{"formula": "NpGa2", "sg": "P6/mmm", "xc": "r²SCAN", "magnetic moment [μB/formula unit]": 0.00}
{"formula": "PbBiO₂Br", "sg": "I4mm, #107", "xc": "r2SCAN+rVV10", "magnetic moment [μB/formula unit]": 0.00}
{"formula": "SbSeBr", "sg": "Pnma, #62", "xc": "r2SCAN+rVV10", "magnetic moment [μB/formula unit]": 0.00}
{"formula": "HfZr₉In₂", "sg": "P4/mmm, #123", "xc": "r²SCAN", "magnetic moment [μB/formula unit]": 0.00}
{"formula": "GdZn2SiGe", "sg": "P4/nmm", "xc": "SCAN+rVV10", "remark": "another spin order may be lower", "magnetic moment [μB/formula unit]": 7.17}
{"formula": "Mg₇PdV₈O₁₆", "sg": "P1̄, #2", "xc": "HSE06", "magnetic moment [μB/formula unit]": 0.00}
{"formula": "TiCr₂Ni₉", "sg": "P4/mmm, #123", "xc": "PBEsol", "magnetic moment [μB/formula unit]": 4.43}
{"formula": "K₆Na₆C₂₈H₉", "sg": "P3, #143", "xc": "r2SCAN+rVV10", "magnetic moment [μB/formula unit]": 0.00}
{"formula": "Sr₂Pd₆As", "sg": "Fm3̄m, #225", "xc": "r²SCAN", "magnetic moment [μB/formula unit]": 0.00}
{"formula": "Eu₂MgH₆", "sg": "P3̄m1, #164", "xc": "HSEsol", "magnetic moment [μB/formula unit]": 14.00}
{"formula": "MnSc₃S₆", "sg": "R3, #146", "xc": "r²SCAN", "magnetic moment [μB/formula unit]": 4.0}
{"formula": "TiMnCo", "sg": "Imma, #74", "xc": "r²SCAN", "magnetic moment [μB/formula unit]": 3.04}
{"formula": "LuCuTe2", "sg": "P3m1", "xc": "r²SCAN", "magnetic moment [μB/formula unit]": 0.00}
{"formula": "YZnAsO", "sg": "P4/nmm, #129", "xc": "HSE06", "magnetic moment [μB/formula unit]": 0.00}
{"formula": "Mg₆IrBi₂", "sg": "P6̄2m, #189", "xc": "r²SCAN", "magnetic moment [μB/formula unit]": 0.00}
{"formula": "MnF4", "sg": "Cmce", "xc": "r2SCAN+U", "magnetic moment [μB/formula unit]": 0.00}